{"compound": "KLi6IrO6", "space_group": "R-3m", "method": "r²SCAN", "volume of the conventional unit cell (hexagonal axes) [Å³]": 409.9, "number of formula units Z": 3}